First-principles data

* TlHg2MoF6 in Immm: r2SCAN+U electron DOS effective mass 7.7 mₑ, CB effective density of states at 300 K 5.3e+20 per cm³, CB1–CB2 separation within the CBM spin channel 0.02 eV, exchange splitting between the conduction band minima of the two spin channels 0.58 eV, hole effective mass mh* 2.8 mₑ, hole DOS effective mass 2.6 mₑ
* Sr2SmCu2GaO7 in Ima2: r2SCAN electron DOS effective mass 2.0 mₑ, CB effective density of states at 300 K 7.2e+19 per cm³, CB1–CB2 separation within the CBM spin channel 0.00 eV, hole effective mass mh* 0.60 mₑ, hole DOS effective mass 2.2 mₑ, valence band effective density of states Nv at 300 K 8.4e+19 per cm³
* KFeNp2S4 in Cmcm: r2SCAN electron DOS effective mass 1.4 mₑ, CB effective density of states at 300 K 4e+19 per cm³, CB1–CB2 separation within the CBM spin channel 0.00 eV, hole effective mass mh* 6.5 mₑ, hole DOS effective mass 6.2 mₑ, valence band effective density of states Nv at 300 K 3.9e+20 per cm³
* Ag2Cu2TiS4 in I-42m: r2SCAN electron DOS effective mass 4.0 mₑ, CB effective density of states at 300 K 2e+20 per cm³, energy distance from the lowest conduction band to the next 0.00 eV, hole effective mass mh* 1.4 mₑ, hole DOS effective mass 2.8 mₑ, valence band effective density of states Nv at 300 K 1.2e+20 per cm³
* C4H4CdN10 in Pbcn: r2SCAN+rVV10 electron DOS effective mass 3.5 mₑ, CB effective density of states at 300 K 1.6e+20 per cm³, energy distance from the lowest conduction band to the next 0.00 eV, hole effective mass mh* 4.4 mₑ, hole DOS effective mass 4.6 mₑ, valence band effective density of states Nv at 300 K 2.4e+20 per cm³
* Ra2CePtO6 in Fm-3m: r2SCAN electron DOS effective mass 46 mₑ, CB effective density of states at 300 K 7.9e+21 per cm³, energy distance from the lowest conduction band to the next 0.15 eV, hole effective mass mh* 2.2 mₑ, hole DOS effective mass 9.6 mₑ, valence band effective density of states Nv at 300 K 7.4e+20 per cm³
* C14H24Cl2N4O10 in P-1: r2SCAN+rVV10 electron DOS effective mass 12 mₑ, CB effective density of states at 300 K 1e+21 per cm³, energy distance from the lowest conduction band to the next 0.00 eV, hole effective mass mh* 45 mₑ, hole DOS effective mass 14 mₑ, valence band effective density of states Nv at 300 K 1.3e+21 per cm³
* NaPuAs2O7 in P1: r2SCAN electron DOS effective mass 15 mₑ, CB effective density of states at 300 K 1.4e+21 per cm³, CB1–CB2 separation within the CBM spin channel 0.05 eV, hole effective mass mh* 14 mₑ, hole DOS effective mass 14 mₑ, valence band effective density of states Nv at 300 K 1.3e+21 per cm³
* Cs2MoCl4F2 in C2/m: r2SCAN+U+rVV10 electron DOS effective mass 17 mₑ, CB effective density of states at 300 K 1.8e+21 per cm³, CB1–CB2 separation within the CBM spin channel 1.06 eV, hole effective mass mh* 19 mₑ, hole DOS effective mass 9.9 mₑ, valence band effective density of states Nv at 300 K 7.8e+20 per cm³
* KCoP3O9 in P-6c2: r2SCAN+U electron DOS effective mass 26 mₑ, CB effective density of states at 300 K 3.4e+21 per cm³, CB1–CB2 separation within the CBM spin channel 0.87 eV, hole DOS effective mass 19 mₑ, valence band effective density of states Nv at 300 K 2.1e+21 per cm³, ΔE to next VB (same spin) 0.00 eV
* Cs2Bi2ZnS5 in Pnma: r2SCAN+rVV10 electron DOS effective mass 1.5 mₑ, CB effective density of states at 300 K 4.4e+19 per cm³, energy distance from the lowest conduction band to the next 0.00 eV, hole effective mass mh* 2.1 mₑ, hole DOS effective mass 4.7 mₑ, valence band effective density of states Nv at 300 K 2.6e+20 per cm³
* BaAgF6 in P-1: r2SCAN electron DOS effective mass 9.8 mₑ, CB effective density of states at 300 K 7.7e+20 per cm³, CB1–CB2 separation within the CBM spin channel 0.29 eV, hole effective mass mh* 25 mₑ, hole DOS effective mass 21 mₑ, valence band effective density of states Nv at 300 K 2.4e+21 per cm³
* rhombohedral Ba2BiSbO6: r2SCAN electron DOS effective mass 0.77 mₑ, CB effective density of states at 300 K 1.7e+19 per cm³, energy distance from the lowest conduction band to the next 2.29 eV, hole effective mass mh* 0.81 mₑ, hole DOS effective mass 3.0 mₑ, valence band effective density of states Nv at 300 K 1.3e+20 per cm³
* C16H16N6 in P21/c: r2SCAN+rVV10 electron DOS effective mass 4.2 mₑ, CB effective density of states at 300 K 2.1e+20 per cm³, energy distance from the lowest conduction band to the next 0.00 eV, hole effective mass mh* 4.0 mₑ, hole DOS effective mass 7.4 mₑ, valence band effective density of states Nv at 300 K 5e+20 per cm³
* MnInTeO6 in Pc: r2SCAN+U electron DOS effective mass 5.0 mₑ, CB effective density of states at 300 K 2.8e+20 per cm³, CB1–CB2 separation within the CBM spin channel 0.83 eV, hole effective mass mh* 2.5 mₑ, hole DOS effective mass 4.3 mₑ, valence band effective density of states Nv at 300 K 2.3e+20 per cm³
* Na2ZnMn2O6 in C2/m: r2SCAN+U electron DOS effective mass 2.5 mₑ, CB effective density of states at 300 K 9.7e+19 per cm³, CB1–CB2 separation within the CBM spin channel 0.22 eV, exchange splitting between the conduction band minima of the two spin channels 0.93 eV, hole effective mass mh* 4.9 mₑ, hole DOS effective mass 5.4 mₑ
* manganese(II) metaphosphate (MnP2O6) in C2/c: r2SCAN+U electron DOS effective mass 0.32 mₑ, CB effective density of states at 300 K 4.4e+18 per cm³, CB1–CB2 separation within the CBM spin channel 0.82 eV, exchange splitting between the conduction band minima of the two spin channels 0.23 eV, hole effective mass mh* 44 mₑ, hole DOS effective mass 11 mₑ
* Cs2MnP2O7 in Pnma: r2SCAN+U electron DOS effective mass 0.49 mₑ, CB effective density of states at 300 K 8.6e+18 per cm³, CB1–CB2 separation within the CBM spin channel 0.43 eV, hole DOS effective mass 24 mₑ, valence band effective density of states Nv at 300 K 3e+21 per cm³, ΔE to next VB (same spin) 0.00 eV
* Ra(OH)2·H2O in P2_1/m: r2SCAN electron DOS effective mass 0.42 mₑ, CB effective density of states at 300 K 6.8e+18 per cm³, energy distance from the lowest conduction band to the next 2.03 eV, hole effective mass mh* 12 mₑ, hole DOS effective mass 22 mₑ, valence band effective density of states Nv at 300 K 2.5e+21 per cm³
* praseodymium oxyiodide (PrOI) in P4/nmm: r2SCAN+rVV10 electron DOS effective mass 4.3 mₑ, CB effective density of states at 300 K 2.2e+20 per cm³, energy distance from the lowest conduction band to the next 0.00 eV, hole effective mass mh* 1.1 mₑ, hole DOS effective mass 3.9 mₑ, valence band effective density of states Nv at 300 K 1.9e+20 per cm³
* BaMg2P2 in Fddd: r2SCAN+rVV10 electron DOS effective mass 0.41 mₑ, CB effective density of states at 300 K 6.6e+18 per cm³, energy distance from the lowest conduction band to the next 0.89 eV, hole effective mass mh* 0.57 mₑ, hole DOS effective mass 1.1 mₑ, valence band effective density of states Nv at 300 K 2.8e+19 per cm³
* KBiSnI6 in P312: r2SCAN+rVV10 electron DOS effective mass 1.1 mₑ, CB effective density of states at 300 K 3e+19 per cm³, energy distance from the lowest conduction band to the next 0.10 eV, hole effective mass mh* 2.5 mₑ, hole DOS effective mass 4.5 mₑ, valence band effective density of states Nv at 300 K 2.4e+20 per cm³
* Rb3TlNp2S6 in C2/m: r2SCAN+rVV10 electron DOS effective mass 14 mₑ, CB effective density of states at 300 K 1.4e+21 per cm³, CB1–CB2 separation within the CBM spin channel 0.10 eV, hole effective mass mh* 2.1 mₑ, hole DOS effective mass 2.5 mₑ, valence band effective density of states Nv at 300 K 9.7e+19 per cm³
* ordered PbSe0.5S0.5 in R-3m: r2SCAN+rVV10 electron DOS effective mass 0.40 mₑ, CB effective density of states at 300 K 6.3e+18 per cm³, energy distance from the lowest conduction band to the next 1.38 eV, hole effective mass mh* 0.15 mₑ, hole DOS effective mass 0.31 mₑ, valence band effective density of states Nv at 300 K 4.4e+18 per cm³
* Ra2LuAmO6 in Fm-3m: r2SCAN electron DOS effective mass 14 mₑ, CB effective density of states at 300 K 1.4e+21 per cm³, CB1–CB2 separation within the CBM spin channel 0.01 eV, hole effective mass mh* 5.1 mₑ, hole DOS effective mass 7.6 mₑ, valence band effective density of states Nv at 300 K 5.3e+20 per cm³
* TlHgCl3 in Pnma: r2SCAN+rVV10 electron DOS effective mass 1.6 mₑ, CB effective density of states at 300 K 5.2e+19 per cm³, energy distance from the lowest conduction band to the next 0.00 eV, hole effective mass mh* 1.9 mₑ, hole DOS effective mass 3.6 mₑ, valence band effective density of states Nv at 300 K 1.7e+20 per cm³
* Ba4GeBr4 in C2/m: r2SCAN+rVV10 electron DOS effective mass 0.60 mₑ, CB effective density of states at 300 K 1.2e+19 per cm³, energy distance from the lowest conduction band to the next 0.87 eV, hole effective mass mh* 1.7 mₑ, hole DOS effective mass 3.7 mₑ, valence band effective density of states Nv at 300 K 1.8e+20 per cm³
* C2H12FFeN6O8S2 in C2/c: r2SCAN+rVV10 electron DOS effective mass 18 mₑ, CB effective density of states at 300 K 1.9e+21 per cm³, CB1–CB2 separation within the CBM spin channel 0.06 eV, hole effective mass mh* 12 mₑ, hole DOS effective mass 13 mₑ, valence band effective density of states Nv at 300 K 1.1e+21 per cm³
* LiCl2 in P-1: r2SCAN+rVV10 electron DOS effective mass 11 mₑ, CB effective density of states at 300 K 9.2e+20 per cm³, energy distance from the lowest conduction band to the next 3.96 eV, hole effective mass mh* 2.1 mₑ, hole DOS effective mass 6.9 mₑ, valence band effective density of states Nv at 300 K 4.5e+20 per cm³
* Fr2Cd2Te3 in C2/m: r2SCAN+rVV10 electron DOS effective mass 0.92 mₑ, CB effective density of states at 300 K 2.2e+19 per cm³, energy distance from the lowest conduction band to the next 0.67 eV, hole effective mass mh* 1.1 mₑ, hole DOS effective mass 2.7 mₑ, valence band effective density of states Nv at 300 K 1.1e+20 per cm³
* BiCuNiSe3 in P2_12_12_1: r2SCAN electron DOS effective mass 0.69 mₑ, CB effective density of states at 300 K 1.4e+19 per cm³, energy distance from the lowest conduction band to the next 0.27 eV, hole effective mass mh* 1.1 mₑ, hole DOS effective mass 2.3 mₑ, valence band effective density of states Nv at 300 K 8.8e+19 per cm³
* Ac4N2Te2S in C2/m: r2SCAN+rVV10 electron DOS effective mass 1.7 mₑ, CB effective density of states at 300 K 5.7e+19 per cm³, energy distance from the lowest conduction band to the next 1.25 eV, hole effective mass mh* 0.70 mₑ, hole DOS effective mass 1.1 mₑ, valence band effective density of states Nv at 300 K 3e+19 per cm³